compound; symmetry; functional; result
B2NiV2; Immm, orthorhombic; r²SCAN; "volume of the conventional unit cell 92.70 Å³; number of atoms in the cell 10; volume per atom 9.270 Å³"
CdZnTe2; P3m1; Stillinger-Weber (force field); "unit cell volume 124.1 Å³; number of atoms in the cell 4"
Al2CoCu; Pmc21, orthorhombic; GGA-PBEsol; volume of the conventional unit cell (8 atoms) 98.55 Å³
tetragonal CHN; -; optB86b-vdW; "volume of the unit cell 76.48 Å³; number of formula units Z 2; volume per atom 12.75 Å³"